When cubic URe3C (221) (Pm-3m, #221) is calculated with r2SCAN, the surface energy per unit area is 2.89 J/m².
When the (11-20) surface of ZrMoCN (P3m1) (9.0 Å film) is calculated with PET-OMat-S (machine-learned potential), the surface energy per unit area is 2.22 J/m².
We ran r2SCAN+rVV10 on cubic CuZn3Po4 (100) (P-43m, #215) and found that its surface energy per unit area is 0.50 J/m².
We ran r2SCAN+rVV10 on Mo5SiB2 T2 phase (101) and found that its surface energy per unit area is 3.46 J/m².
We ran LDA on monoclinic Y2Sc3N5 (100) (C2/m, #12) (19.0 Å thick film) (remark: doubtful: it includes the strain energy of another functional's geometry) and found that its surface energy per unit area is 3.10 J/m².
When hexagonal NaW2P3 (0001) (P63/mmc, #194) is calculated with PBE, the surface energy per unit area is 0.68 J/m².
We ran rigid-ion Morse (force field) on anatase-type SnO2 (001) (10.4 Å thick film) and found that its surface energy per unit area is 1.45 J/m².
When tetragonal SrCaPCl (110) (P4/mmm, #123) (6.1 Å thick film) is calculated with PBE (remark: doubtful: it includes the strain energy of another functional's geometry), the surface energy per unit area is 0.28 J/m².
When the (210) surface of antiperovskite Mn3CuN (Pm-3m) is calculated with r2SCAN, the surface energy per unit area is 1.81 J/m².
When tetragonal SrAgNiAs2 (100) (I-4m2, #119) (8.5 Å thick film) is calculated with PET-OMat-S (machine-learned potential), the surface energy per unit area is 0.59 J/m².
When rhombohedral ordered Mg0.25Cd0.75Te (11-20) (R3m, #160) (6.9 Å thick film) is calculated with PET-OMat-S (machine-learned potential), the surface energy per unit area is 0.24 J/m².
When cubic AuBe (211) (Pm-3m, #221) is calculated with PBE, the surface energy per unit area is 1.01 J/m².